Within a learned potential, quasi-harmonic to first order, on a structure that the potential relaxed and DFT didn't, tetragonal Ir2 Mg1 Zn5 (space group P4/mmm, No. 123) is found to have an average linear thermal expansion coefficient at room temperature (machine-learning potential) of 13.2 ppm/K, a linear thermal expansivity α averaged over 300–1000 K with a machine-learned force field of 13.7 ppm/K, an average Grüneisen parameter at room temperature from a machine-learning potential of 1.98, an αV KT (300 K, ML potential) of 5.51 MPa/K, an αa(300 K) from a machine-learned interatomic potential of 11.6 ppm/K and a linear thermal expansivity parallel to b at room temperature (machine-learned force field) of 11.6 ppm/K.